{"formula": "Cu2AlBS4", "sg": "I-4", "xc": "r²SCAN", "shear modulus [GPa]": 49.9, "elastic modulus [GPa]": 129, "Poisson's ratio": 0.29, "density [g/cm3]": 3.77, "bulk modulus (K) [GPa]": 103, "universal elastic anisotropy (AU)": 0.59}
{"formula": "HfV2Ga4", "sg": "I4/mmm", "xc": "r²SCAN", "shear modulus [GPa]": 94, "elastic modulus [GPa]": 228}
{"formula": "InCrS3", "sg": "Cmc2_1", "xc": "r2SCAN+rVV10", "shear modulus [GPa]": 23.1, "elastic modulus [GPa]": 59.7, "Poisson's ratio": 0.29, "density [g/cm3]": 4.26, "bulk modulus (K) [GPa]": 39.1, "universal elastic anisotropy (AU)": 3.8}
{"formula": "Ti3Cr2Si3", "sg": "P6_3/mcm", "xc": "r²SCAN", "shear modulus [GPa]": 101, "elastic modulus [GPa]": 247}
{"formula": "Mg3GaO2", "sg": "P6_3/mmc", "xc": "r²SCAN", "shear modulus [GPa]": 81, "elastic modulus [GPa]": 195}
{"formula": "BaCa2MgSi2O8", "sg": "P-3", "xc": "r2SCAN+rVV10", "shear modulus [GPa]": 69, "elastic modulus [GPa]": 173}
{"formula": "Gd2W4O15", "sg": "P-1", "xc": "r2SCAN+U+rVV10", "shear modulus [GPa]": 33, "elastic modulus [GPa]": 86}
{"formula": "Ca2ZnIrO6", "sg": "C2/m", "xc": "r²SCAN", "shear modulus [GPa]": 50.2, "elastic modulus [GPa]": 136, "Poisson's ratio": 0.35, "density [g/cm3]": 6.19, "bulk modulus (K) [GPa]": 149, "universal elastic anisotropy (AU)": 0.49}
{"formula": "La4RuPt", "sg": "C2/c", "xc": "r²SCAN", "shear modulus [GPa]": 11.4, "elastic modulus [GPa]": 30.2, "Poisson's ratio": 0.32, "density [g/cm3]": 7.35, "bulk modulus (K) [GPa]": 23.7, "universal elastic anisotropy (AU)": 2.0}
{"formula": "BaLaNiNbO6", "sg": "P1", "xc": "r2SCAN+U", "shear modulus [GPa]": 71.4, "elastic modulus [GPa]": 185, "Poisson's ratio": 0.30, "density [g/cm3]": 6.67, "bulk modulus (K) [GPa]": 151, "universal elastic anisotropy (AU)": 0.14}
{"formula": "Zr4GeSb3", "sg": "Pm-3m", "xc": "r²SCAN", "shear modulus [GPa]": 50, "elastic modulus [GPa]": 130}
{"formula": "Na3SmBr6", "sg": "R-3", "xc": "r2SCAN+rVV10", "shear modulus [GPa]": 8.9, "elastic modulus [GPa]": 23.1, "Poisson's ratio": 0.30, "density [g/cm3]": 3.75, "bulk modulus (K) [GPa]": 18.1, "universal elastic anisotropy (AU)": 0.45}
{"formula": "Ni2RhPd", "sg": "P4/mmm", "xc": "r²SCAN", "shear modulus [GPa]": 94.3, "elastic modulus [GPa]": 246, "Poisson's ratio": 0.31, "density [g/cm3]": 10.7, "bulk modulus (K) [GPa]": 212, "universal elastic anisotropy (AU)": 0.62}
{"formula": "Ta4ZnB", "sg": "P4/mcc", "xc": "r²SCAN", "shear modulus [GPa]": 129, "elastic modulus [GPa]": 323, "Poisson's ratio": 0.25, "density [g/cm3]": 14.7, "bulk modulus (K) [GPa]": 215, "universal elastic anisotropy (AU)": 0.32}